At the r2SCAN+rVV10 level, Ta4MoOSe9 [R3m] shows a density of states at the Fermi energy of 0.43 per eV per atom.
At the r2SCAN meta-GGA level, La4CoAu3 [P4/mmm] shows a density of states at the Fermi level with spin-orbit coupling of 0.79 per eV per atom.